Simulation summary

According to PBEsol, orthorhombic Li₃Se₂TaTe₂ (space group Cmm2, No. 35) (remark: doubtful) has a mean electron mass of 1.32 m_e.
At the rev-vdW-DF2 level, monoclinic B₂O₉S₂ (space group C2, No. 5) ((001)-plane biaxial strain: +1.5%) shows a mean electron mass of 0.68 m_e.
According to PBEsol, monoclinic Br₂Cl₄Cs₂Ti (space group C2/m, No. 12) (remark: doubtful) has a mean electron mass of 2.61 m_e.
According to r2SCAN, orthorhombic barium zirconate (BaZrO₃) (space group Imma, No. 74) has a mean electron mass of 0.56 m_e.
According to r2SCAN+U+rVV10, orthorhombic CoMoO₆Te (space group P2₁2₁2, No. 18) has a mean electron mass of 1.70 m_e.
At the r2SCAN level, triclinic RbLiSeO₃·2H₂O (space group P1, No. 1) shows a mean electron mass of 1.20 m_e.
According to PBEsol, cubic Cl₆Cs₂NaRh (space group Fm3̄m, No. 225) has a mean electron mass of 0.70 m_e.
According to r2SCAN+rVV10, tetragonal Ag₂CaF₁₂ (space group P4̄m2, No. 115) has a mean electron mass of 1.40 m_e.
According to r2SCAN+D3(BJ), rhombohedral KOTl (space group R3̄m, No. 166) has a mean electron mass of 0.31 m_e.
According to r2SCAN, orthorhombic ordered CsBa₀.₅Sr₀.₅Sb (space group Pccm, No. 49) (1/1 superlattice) has a mean electron mass of 0.27 m_e.
According to r2SCAN+U, monoclinic CuMgMn₃O₈ (space group C2/m, No. 12) has a mean electron mass of 1.20 m_e.
According to r2SCAN, tetragonal CsFrH₂Pt (space group P4/mmm, No. 123) (2/2 superlattice) has a mean electron mass of 0.47 m_e.
At the r2SCAN+rVV10 level, C6H6CoNO3P (space group P-1) shows a mean electron mass of 2.50 m_e.
Experimentally, Kr (solid, Fm-3m) has an electron mass of 0.5 m_e (from Wannier series of methyl iodide impurity, impurity absorption spectra). According to HSE06+D3, cubic krypton (Kr) (space group Im3̄m, No. 229) has a mean electron mass of 0.53 m_e.
According to PBEsol, monoclinic MgSSe₄TeZn₅ (space group Cm, No. 8) has a mean electron mass of 0.11 m_e.
According to r2SCAN+U, monoclinic Cu₂Mn₂O₇ (space group C2/c, No. 15) has a mean electron mass of 1.30 m_e.